Computed values

Within r²SCAN+rVV10, BaSr2Po3 [P-3m1, trigonal] is found to have an effective mass of electrons of 0.36 m0.